| crystal | symmetry | system | method | remark | result |
|---|---|---|---|---|---|
| CaCoRuC2 | I-4m2 | - | DFT (r2SCAN) | metallic, and in good metals electrons carry most of the heat | B/G 2.67; longitudinal acoustic velocity 5.84 km/s; S-wave velocity VS 2.92 km/s; mean sound velocity vm 3.27 km/s; θ_Debye 416 K; κ_min 1.2 W m⁻¹ K⁻¹ |
| VSI | P21/m | - | r2SCAN+rVV10 | - | DOS at EF with SOC 0.28 per eV per atom |
| CsBiSeS | R3m | - | r2SCAN+rVV10 | - | energy above hull (E_hull) 15 meV atom⁻¹; E_coh 3.19 eV per atom; calculated density 5.92 g/cc; ΔHf (incl. SOC) -0.833 eV per atom |
| Na3InS3 | C2/c | - | hybrid DFT (HSE06) | - | calculated minimum direct band gap 3.36 eV; calculated Eg^SOC 3.35 eV |
| LiTiRhGe | F-43m | - | WC | doubtful | harmonic mean of the directional hole effective masses 1.064 mₑ |
| Si2ON2 | Cmc21 | Zn on Si's site | hybrid DFT (HSE06) | - | spectral width of the emission at T = 300 K (e⁻ capture, initial q = -1) 0.75 eV |
| Tl2EuP2S7 | P-1 | - | hybrid DFT (HSE06) | - | calculated minimum direct band gap 0.48 eV |
| MnTiO3 | R3c | at 300 K | r2SCAN+U | - | a-axis κph within one 100 nm crystallite 5.1 W m⁻¹ K⁻¹; single-grain lattice thermal conductivity κl (b axis, 100 nm grain) 5.1 W m⁻¹ K⁻¹; phonon thermal conductivity in the c direction inside one 100 nm grain 4.9 W m⁻¹ K⁻¹ |